DFT results

At the r²SCAN+rVV10 level, cotunnite HfO2 in Pnma shows a strong-absorption onset (α = 10 μm⁻¹) of 5.684 eV, a reflectance R at λ = 589 nm of 15.85 %, a real refractive index (589 nm) of 2.323, an extinction coefficient at 589 nm of 0.000, a real refractive index (193 nm) of 3.262 and an extinction coefficient at 193 nm of 0.552. Experimentally, HfO2 (phase not stated) has a refractive index of 2.08 (at 600 nm, 298 K). At the HSE06 level, LaTa3O9 in P21/m, monoclinic shows an ε_inf of 4.51, an index of refraction (n) of 2.12, a double refraction of 0.128, a sub-gap reflectivity R of 0.129 and an electronic dipole polarizability of 22.0 Å³ per formula unit. At the r²SCAN level, ZnSnP2O7 in P-1, triclinic (at T = 300 K) shows a κ_L ∥ a (within one 100 nm grain) of 1.1 W/m-K, a phonon thermal conductivity in the b direction inside one 100 nm grain of 1.6 W/m-K and a lattice thermal conductivity along the c axis within a single 100 nm grain of 1.0 W/m-K. At the r²SCAN+rVV10 level, KCdPuTe3 in Cmcm, orthorhombic shows an electron density-of-states effective mass of 4.8 m_e, an effective density of states for electrons at T = 300 K of 2.6e+20 cm⁻³, an energy separation to the next conduction band of the same spin of 0.01 eV, a separation between E_c↑ and E_c↓ of 1.21 eV, a m_h* of 0.62 m_e and a DOS effective mass m*_DOS (holes) of 0.42 m_e.